Computed values

Compound; Symmetry; Theory; Remark; Direct absorption edge (α = 1 μm⁻¹) [eV]; Theoretical absorption onset relative to the band gap [eV]; Direct absorption edge (α = 10 μm⁻¹) [eV]; Direct optical absorption coefficient α at λ = 589 nm [per μm]; Ideal PCE at 0.5 μm absorber thickness (direct transitions only) [%]
Br6 Ca2 F1 Rb3; I4/mmm, tetragonal; r2SCAN+rVV10 shifted to the HSE06 gap; -; 5.57; 0.16; 6.51; 0.00; 0.0
F7 K1 Sc2; Cmmm, orthorhombic; r2SCAN shifted to the HSE06 gap; -; 9.01; 0.67; 9.15; 0.00; 0.0
Br6 K1 Na2 Sb1; R3, rhombohedral; r2SCAN+rVV10 shifted to the HSE06 gap; -; 4.02; 0.03; 4.02; 0.00; 0.0
TlHgPF6; Cm; r2SCAN+rVV10 shifted to the HSE06 gap; -; 3.95; 1.09; 4.01; 0.00; 0.0
NaErMgCl6; P-31c; r2SCAN+rVV10 shifted to the HSE06 gap; 4f levels left out; 6.76; 0.13; 6.98; 0.00; 0.0
Ba1 O6 Pt1 Se1; P312, trigonal; r2SCAN shifted to the HSE06 gap; -; 4.00; 0.15; 4.31; 0.00; 0.1
monocalcium ferrite; I4_1/amd, tetragonal; r2SCAN+U shifted to the HSE06 gap; -; 3.48; 0.05; 3.59; 0.00; 1.4
C1 Cu1 F1 K1 O3; Pmc2_1, orthorhombic; r2SCAN shifted to the HSE06 gap; -; 3.82; 0.10; 3.94; 0.00; 0.2